{"compound": "SrLaCu2Ga12", "space_group": "I4/mmm", "method": "GGA-PBEsol", "unit cell volume (32 atoms) [Å³]": 587.5}
{"compound": "GeBi4Te7", "space_group": "P-3m1", "method": "DFT-LDA", "unit cell volume (12 atoms) [Å³]": 381.4}
{"compound": "Pt3TeS3Se2", "space_group": "P3m1", "method": "r2SCAN+rVV10+SOC", "unit cell volume (9 atoms) [Å³]": 183.0, "volume per atom [Å³]": 20.33}
{"compound": "MgCd3SeTe3", "space_group": "Amm2", "method": "GGA-PBEsol", "unit cell volume [Å³]": 517.6, "number of formula units Z": 2}